formula	symmetry	method	calculated band gap [eV]
trigonal PbHgS2	P3m1, #156	HSE06+D3	1.3
cubic Cs2KScF6	Fm-3m, #225	HSE	9.2
AsS2BrF6	P1	HSE	2.4
orthorhombic KCuAu4S3	Ibam, #72	HSE	2.5